monoclinic BiKGeS$_{4}$ [No. 14]
functional: r2SCAN+rVV10
electron effective mass: 0.63 mₑ

HfMo2SiC4 [P3m1]
functional: DFT (PBEsol)
lowest optical phonon frequency at Γ (imaginary shown as negative): 70.35 cm⁻¹

trigonal Ga$_{2}$Mg$_{2}$Te$_{5}$ [No. 164]
functional: r2SCANh
mean atomic volume: 30 A^3/atom

tetragonal Y$_{2}$SiMoO$_{8}$ [No. 82]
functional: CHGNet 0.3.0+D3(BJ) (machine-learned potential)
remark: doubtful: the cell is unstable against strain in DFT
B$_{0}$: 168 GPa

CaMnAsH [P4/nmm]
functional: DFT (PBEsol)
magnetic moment: 0.4 Bohr magnetons per atom

orthorhombic Sn$_{2}$Zn$_{9}$Y$_{3}$ [No. 71]
functional: DFT (r2SCAN)
ρλ product along the least favorable axis: 24.7 ×10⁻¹⁶ Ω m²

monoclinic GaAgSr$_{4}$ [No. 15]
functional: DFT (r2SCAN)
EFG tensor eigenvalue V$_{zz}$ for Ag: 6.06 ×10²¹ V/m²
EFG asymmetry parameter η at the Ag site: 0.15
EFG tensor eigenvalue V$_{zz}$ for Ga: 5.25 ×10²¹ V/m²
EFG asymmetry parameter η at the Ga site: 0.42
magnitude of e²qQ/h at the Ga site: 21.7 MHz
highest Ga NQR frequency: 11.2 MHz

orthorhombic GaNi$_{2}$Y$_{2}$ (100) [No. 71], 6.2-Å-thick slab
functional: HSE12s
electron work function: 3.4 eV

Ni6AuZn2 [C2/m]
functional: DFT (r2SCAN)
C11: 275 GPa
C12: 156 GPa
C13: 128 GPa
C22: 235 GPa
C23: 157 GPa
C33: 247 GPa

monoclinic Mn$_{2}$MgNa$_{2}$O$_{6}$ [No. 12]
functional: r2SCAN+U
magnetic moment: 0.5 Bohr magnetons per atom

rhombohedral CuGePS [No. 160], valence-band holes
functional: r2SCAN+SOC
remark: The undoped crystal's own electrons and holes change the coefficient by 10 μV/K or more up to 10¹⁹ per cm³ at 300 K, up to 10²⁰ at 600 K and up to 10²⁰ at 900 K, and the second set's often at heavier doping and lower temperature too. Those values, of which some even have their sign reversed, hang on the gap, and on giving electrons and holes the same relaxation time. r2SCAN usually makes a gap too narrow. HSE06 gives these bands a gap of 0.63 eV
thermopower at 300 K for a doping level of 1e+18 cm⁻³: -70 μV K⁻¹
thermopower at 300 K for a doping level of 1e+19 cm⁻³: 19 μV K⁻¹
thermopower at 300 K for a doping level of 1e+20 cm⁻³: 134 μV K⁻¹
thermopower at 300 K for a doping level of 1e+21 cm⁻³: 39 μV K⁻¹

tetragonal Ir$_{3}$Ge (101) [No. 140], 4.4-Å-thick slab
functional: DFT (PBEsol)
density of states within about 0.2 eV of the Fermi energy: 1.044 states/eV per atom

PtSiS [Pca21]
functional: hybrid DFT (HSE06)
calculated energy gap: 1.9 eV

Mg3RuPd2Sn3 [P-62m]
functional: DFT (r2SCAN)
Ru 4d PDOS at E$_{F}$ (states/eV/Ru atom): 1.04
Pd 4d PDOS at E$_{F}$ (states/eV/Pd atom): 0.14
Sn 5s PDOS at E$_{F}$ (states/eV/Sn atom): 0.074
Sn 5p PDOS at E$_{F}$ (states/eV/Sn atom): 0.41

K2SnPbF6 [Pm]
functional: PET-MAD-S 1.6+D3(BJ) (machine-learned potential)
remark: doubtful: the cell and its end members may not have kept one structure
mixing energy relative to KSnF$_{3}$ and KPbF$_{3}$ in the P21/m structure: 1.253 meV/atom

orthorhombic N$_{2}$H$_{9}$InP$_{2}$O$_{8}$ [No. 43]
functional: DFT (r2SCAN)
magnitude of e²qQ/h at the In site: 78.6 MHz
highest In NQR frequency: 13.1 MHz
EFG tensor eigenvalue V$_{zz}$ for P: 1.64 ×10²¹ V/m²
EFG asymmetry parameter η at the P site: 0.75

tetragonal Sn$_{2}$Co [No. 140]
functional: DFT (r2SCAN)
ΔE$_{f}$: 0.1 eV/atom

monoclinic C$_{10}$H$_{18}$O$_{7}$ [No. 4]
functional: r2SCAN+rVV10
mean atomic volume: 8 A^3/atom

tetragonal PdK$_{2}$Cl$_{4}$ [No. 123], free carriers (electrons)
functional: HSE06+SOC
maximum power factor per unit relaxation time (PF/τ) at 300 K: 8.0 ×10¹⁰ W/(m K² s)
maximum power factor per unit relaxation time (PF/τ) at 600 K: 21 ×10¹⁰ W/(m K² s)
maximum power factor per unit relaxation time (PF/τ) at 900 K: 29 ×10¹⁰ W/(m K² s)

monoclinic Au$_{2}$P$_{3}$ [No. 12]
functional: r2SCAN+SOC
remark: The undoped crystal's own electrons and holes change the coefficient by 10 μV/K or more up to 10²⁰ per cm³ at 300 K, up to 10²⁰ at 600 K and up to 10²⁰ at 900 K, and the second set's often at heavier doping and lower temperature too. Those values hang on the overlap, and on giving electrons and holes the same relaxation time. r2SCAN can close a real gap. HSE06 gives these bands no gap
S$_{undoped}$(300 K) with DOS scattering: -36 μV K⁻¹
S$_{undoped}$(600 K) with DOS scattering: -57 μV K⁻¹
S$_{undoped}$(900 K) with DOS scattering: -53 μV K⁻¹

RuAl2 [Fddd], Al and Ru on each other's sites, charge: 0
functional: DFT (r2SCAN)
E$_{f}$ (close antisite pair): 4.55 eV

rhombohedral AgBa$_{3}$SbO$_{6}$ [No. 167]
functional: hybrid DFT (HSE06)
optical dielectric constant: 3.81
optical refractive index: 1.95
birefringence: 0.066
R (below E$_{g}$): 0.104
optical polarizability: 21.4 Å³ per formula unit

monoclinic PbSiH$_{2}$F$_{8}$ [No. 12]
functional: r2SCAN+rVV10
energy separation between the two highest valence bands: 0.48 eV

Ca2MgZn3Al4 [P-4m2]
functional: DFT (r2SCAN)
density of electronic states at ε$_{F}$: 0.37 per eV per atom